formula  space group  functional  remark  result
diamond-cubic germanium  -  CHGNet 0.3.0 (machine-learned potential)  -  cell volume (8 atoms) 190.9 Å³
GdRh$_{3}$Si$_{2}$  Imma, orthorhombic  DFT-r2SCAN  -  cell volume (Z = 4) 379.9 Å³; volume per atom 15.83 Å³
Mo$_{2}$RuCu  Cmmm, orthorhombic  DFT-r2SCAN  -  cell volume 112.6 Å³; number of formula units Z 2; volume per atom 14.08 Å³
BaCdOSe  P63mc  r2SCAN+rVV10  -  cell volume (Z = 2) 199.9 Å³
B6As  R-3m  PET-OMAD-S (machine-learned potential)  -  cell volume (hexagonal axes) 386.0 Å³; number of atoms in the cell 42
Sr$_{3}$La$_{4}$Cu$_{7}$O$_{21}$  R3, rhombohedral  DFT-r2SCAN  -  cell volume (hexagonal axes) 2367 Å³; number of formula units Z 6
CaAl2O4  P21/m  DFT-r2SCAN  -  cell volume 144.8 Å³; number of formula units Z 2; volume per atom 10.34 Å³
Ir2HgGa  Fm-3m  DFT-PBEsol  -  cell volume 246.0 Å³; number of atoms in the cell 16
BaTi12S16  Cm  DFT-r2SCAN  -  cell volume (58 atoms) 1061 Å³
Sr2HfSnO6  P4/mmm  PET-OMat-S (machine-learned potential)  -  cell volume 140.4 Å³; number of formula units Z 1
Ir$_{2}$Ga$_{3}$  P-3m1, trigonal  DFT-PBEsol  -  cell volume 78.17 Å³; number of atoms in the cell 5
CTe2  P42/mnm  rVV10  -  cell volume 210.7 Å³; number of formula units Z 2
Ag$_{2}$W$_{2}$O$_{7}$ (silver ditungstate)  Fd-3m, cubic  r2SCAN+U  -  cell volume (Z = 8) 1099 Å³; volume per atom 12.49 Å³
ZnInSn  P4/nmm, tetragonal  DFT-HSE06  doubtful: it relaxed to a cell whose proportions differ from the given one's by over 8%  cell volume (Z = 2) 145.7 Å³
InS (indium monosulfide)  R3m, rhombohedral  PBE+D3(BJ)  -  cell volume (hexagonal axes, Z = 6) 314.1 Å³
W4Fe4Si3As  P-43m  DFT-r2SCAN  -  cell volume (12 atoms) 169.1 Å³; volume per atom 14.09 Å³